DFT results

crystal  symmetry  functional  imaginary part of the dielectric constant due to interband transitions at 0.5 eV  imaginary part of the dielectric constant due to interband transitions at 0.75 eV  imaginary part of the dielectric constant due to interband transitions at 1 eV  imaginary part of the dielectric constant due to interband transitions at 1.25 eV  imaginary part of the dielectric constant due to interband transitions at 1.5 eV  imaginary part of the dielectric constant due to interband transitions at 2 eV
Cs2AgInAt6  Fm-3m  r²SCAN+rVV10  1.4  3.2  3.2  3.3  4.1  2.3